Calculated properties

crystal; space group; theory; VB1–VB2 splitting in the spin channel of the VBM [eV]
Rb3Bi3UTe8; R-3m; r²SCAN+rVV10; 0.00